Sr<sub>2</sub>YAlTe<sub>5</sub> [Cmc2<sub>1</sub>, orthorhombic], Y monovacancy (VY); r2SCAN+rVV10 with HSE06 band edges (remark: further charges may be stable); N<sub>unpaired</sub> (q = +1): 0.00; N<sub>unpaired</sub> (q = -1): 0.00; N<sub>unpaired</sub> (q = -2): 1; N<sub>unpaired</sub> (q = -3): 0.00
BeSiAsP [Cc, monoclinic], Si monovacancy (VSi); r2SCAN with HSE06 band edges (remark: further charges may be stable); N<sub>unpaired</sub> (q = +2): 0.00; N<sub>unpaired</sub> (q = +1): 1; N<sub>unpaired</sub> (q = 0): 0.00; N<sub>unpaired</sub> (q = -2): 2
sinoite (disilicon dinitride oxide), Sc dopant on a Si site (ScSi); r2SCAN with HSE06 band edges (remark: further charges may be stable); N<sub>unpaired</sub> (q = 0): 1; N<sub>unpaired</sub> (q = -1): 0.00
orthorhombic silicon diarsenide, C dopant on an As site (CAs), site 4h at 0.05 0.89 0.5; r2SCAN+rVV10 with HSE06 band edges; N<sub>unpaired</sub> (q = 0): 1; N<sub>unpaired</sub> (q = -1): 0.00
tellurite (tellurium(IV) oxide), N dopant on an O site (NO), site 8c at 0.14 0.17 0.97; r2SCAN+rVV10 with HSE06 band edges; N<sub>unpaired</sub> (q = +1): 0.00; N<sub>unpaired</sub> (q = 0): 1; N<sub>unpaired</sub> (q = -1): 0.00
YAl3N4 [Cm], N vacancy, site 2a at 0.57 0 0.27; r2SCAN with HSE06 band edges (remark: further charges may be stable); N<sub>unpaired</sub> (q = +3): 0.00; N<sub>unpaired</sub> (q = +2): 1; N<sub>unpaired</sub> (q = +1): 0.00; N<sub>unpaired</sub> (q = 0): 1; N<sub>unpaired</sub> (q = -1): 0.00
Rb<sub>2</sub>(OH)Br [P2<sub>1</sub>/m, monoclinic], antisite Br on the O sublattice (BrO); r2SCAN+rVV10 with HSE06 band edges; N<sub>unpaired</sub> (q = +1): 0.00; N<sub>unpaired</sub> (q = 0): 1; N<sub>unpaired</sub> (q = -1): 0.00
BaNiO₂ [Cmcm], O interstitial; r2SCAN with HSE06 band edges; N<sub>unpaired</sub> (q = -1): 3; N<sub>unpaired</sub> (q = -2): 2
alpha-quartz silicon dioxide, Pb dopant on a Si site (PbSi); r2SCAN with HSE06 band edges; N<sub>unpaired</sub> (q = +1): 1; N<sub>unpaired</sub> (q = 0): 0.00; N<sub>unpaired</sub> (q = -1): 1; N<sub>unpaired</sub> (q = -2): 0.00
Sr2O(CN2) [R-3m], O vacancy; r2SCAN with HSE06 band edges (remark: further charges may be stable); N<sub>unpaired</sub> (q = +2): 0.00; N<sub>unpaired</sub> (q = +1): 1; N<sub>unpaired</sub> (q = 0): 0.00
InAl3As4 [P-43m], As on In's site; r2SCAN with HSE06 band edges; N<sub>unpaired</sub> (q = +2): 0.00; N<sub>unpaired</sub> (q = +1): 1; N<sub>unpaired</sub> (q = 0): 0.00; N<sub>unpaired</sub> (q = -1): 1
brannerite-type ZnV2O6 [C2/m], Cl on O's site, site 4i at 0.35 0 0.89; r2SCAN with HSE06 band edges; N<sub>unpaired</sub> (q = +1): 0.00; N<sub>unpaired</sub> (q = 0): 1
W<sub>2</sub>MoSe<sub>2</sub>S<sub>4</sub> [P-6m2, hexagonal], S monovacancy (VS), site 2h at 1/3 2/3 0.41; r2SCAN+rVV10 with HSE06 band edges (remark: further charges may be stable); N<sub>unpaired</sub> (q = 0): 0.00; N<sub>unpaired</sub> (q = -1): 1; N<sub>unpaired</sub> (q = -2): 0.00
titanium pyroarsenate (TiAs<sub>2</sub>O<sub>7</sub>) [C2/c, monoclinic], vanadium dopant on a Ti site; r2SCAN with HSE06 band edges; N<sub>unpaired</sub> (q = +1): 0.00; N<sub>unpaired</sub> (q = 0): 1; N<sub>unpaired</sub> (q = -1): 2; N<sub>unpaired</sub> (q = -3): 0.00
MgZn<sub>3</sub>Se<sub>4</sub> [P-43m, cubic], Cr dopant on a Mg site (CrMg); r2SCAN with HSE06 band edges; N<sub>unpaired</sub> (q = +2): 2; N<sub>unpaired</sub> (q = +1): 3; N<sub>unpaired</sub> (q = 0): 4; N<sub>unpaired</sub> (q = -1): 5
Rb<sub>3</sub>Tl<sub>2</sub>I<sub>5</sub> [C2/m, monoclinic], Pb dopant on a Tl site (PbTl); r2SCAN+rVV10 with HSE06 band edges; N<sub>unpaired</sub> (q = +1): 0.00; N<sub>unpaired</sub> (q = 0): 1; N<sub>unpaired</sub> (q = -1): 2; N<sub>unpaired</sub> (q = -2): 1